Simulation summary

At the r2SCAN meta-GGA level, W<sub>2</sub>Cr<sub>2</sub>O<sub>9</sub> (space group No. 167) shows a net moment of 0.00 μB/formula unit.